Calculated properties

At the r2SCAN+rVV10 level, the (100) surface of monoclinic As4 Pd1 Se8 Tl2 (Cm) shows a surface energy σ of 0.21 J m-2.